## RbInS2 (C2/c), on the r2SCAN+rVV10 structure
DD-RSH-CAM with spin-orbit coupling results
calculated minimum direct band gap: 4.25 eV

## YPdGe₂ (yttrium palladium germanide) (#63)
DFT-r2SCAN results
principal component of the electric field gradient at the yttrium site: 3.81 ×10²¹ V/m²
Y-site field-gradient asymmetry parameter: 0.06
principal component of the electric field gradient at the palladium site: -4.32 ×10²¹ V/m²
Pd-site field-gradient asymmetry parameter: 0.30
absolute value of the nuclear quadrupole coupling constant of palladium: 69.0 MHz
Pd NQR frequency ν_NQR (highest line): 20.4 MHz

## cadmium sulphide (CdS) (#186), F_{S} center, Wyck. 2a, frac. coords. 0 0 0.13
r2SCAN+rVV10 with HSE06 band edges results
remark: further charges may be stable
transition level ε(+/-) measured from the VBM: 2.01 eV
transition level ε(+/-) measured down from the CBM: 0.16 eV

## ScCrV₂O₆ (scandium chromium vanadium oxide) (#1)
r2SCAN+U results
mean Cr spin magnetic moment including the spin polarization it induces: 3 μ_B

## Cs₃Pa₃ZrTe₈ (cesium protactinium zirconium telluride) (#166)
r2SCAN+rVV10 results
Pa 6d contribution to N(E_F) in states per eV per Pa atom: 0.57
Pa 5f contribution to N(E_F) in states per eV per Pa atom: 1.39
Zr 4d contribution to N(E_F) in states per eV per Zr atom: 1.12
Te 5s contribution to N(E_F) in states per eV per Te atom: 0.004
Te 5p contribution to N(E_F) in states per eV per Te atom: 0.051

## Li₇Mn₂₀O₄₀ (lithium manganese oxide) (#8)
r2SCAN+U results
remark: the magnetic order is undecided
maximum local magnetic moment: 3.86 μ_B
magnetic polarization J: 0.99 T
energy by which FM order is favored over the best competing order: -2 meV per magnetic atom

## Zr₂Zn₃Ga₃ intermetallic (#47)
DFT-r2SCAN results
plasma energy ħω_p: 5.4 eV
rms Fermi velocity √⟨v_F²⟩: 0.86 ×10⁶ m/s
N_↑(E_F) + N_↓(E_F): 0.25 per eV per atom
electron–phonon coupling constant λ: 0.23
transport electron-phonon coupling constant: 0.25
phonon energy ħω where cumulative λ_tr(ω) reaches λ_tr/2: 18 meV

## Y₄PtIn₁₂ intermetallic (#229)
DFT-r2SCAN results
Im ε_inter at ħω = 0.5 eV: 116
Im ε_inter at ħω = 0.75 eV: 62
Im ε_inter at ħω = 1 eV: 63
Im ε_inter at ħω = 1.25 eV: 43
Im ε_inter at ħω = 1.5 eV: 29
Im ε_inter at ħω = 2 eV: 29

## SrMgP3O2N5 (P21/c), N on O's site, site 4e at 0.21 0.09 0.13
DFT-HSE06 results
transition level ε(0/-) measured from the VBM: 0.99 eV
transition level ε(0/-) measured down from the CBM: 4.63 eV

## Gd₂GeAt₂ (#166)
r2SCAN+rVV10 results
cell volume per atom: 35 Å3/atom

## BaAg₃Te₃ (barium silver telluride) (#176)
r2SCAN+rVV10 results
ΔH_f: -0.6 eV/atom

## LaCo₀.₇₅Ti₀.₂₅O₃ (#62), statistically disordered mixed crystal
r2SCAN+U results
mixing enthalpy: -81.9 meV atom⁻¹
regular-solution interaction parameter: -2.183 eV per shared site
volumetric mass density: 6.65 g/cm^3
unit-cell volume increase over the Vegard value: 0.4 %